Computed values

We ran r²SCAN on KSr3RuO6 (potassium strontium ruthenium oxide) (R-3c) and found that its total magnetic moment per atom is 0.00 μB/atom.